Simulation summary

Q: What does PET-OMat-S (machine-learned potential) give for D019 Ti3Sn?
A: The unit cell volume is 144.3 Å³, the number of formula units Z is 2 and the volume per atom is 18.04 Å³.

Q: What does r²SCAN+D3(BJ)-ATM give for MgSc2O4 in Imma?
A: The unit cell volume is 327.3 Å³ and the number of formula units Z is 4.

Task: estimate the r²SCAN+rVV10 result for NiPt2Ag2 in R-3m.
Answer: volume of the unit cell (hexagonal axes, 15 atoms) 224.8 Å³

Q: What does DFT-r2SCAN give for YMnAl in P4122?
A: The volume of the conventional unit cell is 240.5 Å³ and the number of atoms in the cell is 12.

Task: estimate the DFT-PBEsol result for Ti4CuAg11 in Pm-3m.
Answer: cell volume V 258.4 Å³ and number of formula units Z 1

Q: What does SCAN give for Pb2ScTaO6 in Pmm2 (remark: doubtful: the cell isn't fully relaxed)?
A: The conventional cell volume is 136.8 Å³ and the number of atoms in the cell is 10.

Q: What does PET-OMat-S (machine-learned potential) give for ZnPd2In in Fm-3m?
A: The cell volume V (16 atoms) is 261.0 Å³.

Q: What does MACE-MPA-0 (machine-learned potential) give for HgS2 in Pa-3?
A: The unit-cell volume is 275.2 Å³ and the number of atoms in the cell is 12.

Task: estimate the DFT-r2SCAN result for KMgP3O9 in R3.
Answer: volume of the unit cell (hexagonal axes) 629.2 Å³, number of atoms in the cell 42 and volume per atom 14.98 Å³

Q: What does PET-OMAD-S (machine-learned potential) give for In2Ga2P3As in P-4m2?
A: The cell volume is 186.4 Å³ and the number of atoms in the cell is 8.

Task: estimate the DFT-r2SCAN result for TiGaAl2 in I4/mmm.
Answer: cell volume 124.9 Å³ and number of atoms in the cell 8

Task: estimate the DFT-PBE result for Ge2Si in P3m1.
Answer: unit cell volume (Z = 2) 136.1 Å³ and volume per atom 22.68 Å³

Task: estimate the DFT-HSE06 result for Ga2AlN3 in Cmc21.
Answer: volume of the unit cell (Z = 4) 264.7 Å³

Q: What does DFT-PBE give for MoNbCN in P4/mmm?
A: The cell volume V is 42.37 Å³ and the number of atoms in the cell is 4.

Q: What does DFT-PBEsol give for HfSnSi2O8 in Immm?
A: The unit cell volume is 240.8 Å³ and the number of atoms in the cell is 24.

Task: estimate the PET-MAD-S 1.6 (machine-learned potential) result for Mo2WSi6 in C222.
Answer: cell volume (Z = 2) 238.7 Å³